Within HSE06, Se-site F in Cu₂MgSiSe₃S (space group Cm) (site 4b, x/a = 0.12, y/b = 0.23, z/c = 0.74) is found to have an E(+/-) - E_VBM of 1.51 eV and an E_CBM - E(+/-) of 0.71 eV. Si-site Fe in 4H-carborundum (space group P6₃mc) (Wyckoff site 2b, x = 1/3, y = 2/3, z = 0.25) was studied in r2SCAN with HSE06 band edges, where its E(2+/+) - E_VBM equals 0.35 eV, its E_CBM - E(2+/+) equals 2.79 eV, its E(+/0) - E_VBM equals 0.92 eV, its E_CBM - E(+/0) equals 2.22 eV, its E(0/-) - E_VBM equals 1.43 eV and its E_CBM - E(0/-) equals 1.71 eV.